Simulation summary

Q: What does DFT (r2SCAN) give for intermetallic LaRu2Ga5 [Immm]?
A: The unsigned quadrupole coupling constant (QCC) of Ru is 57.6 MHz and the frequency of the uppermost Ru NQR line is 17.2 MHz.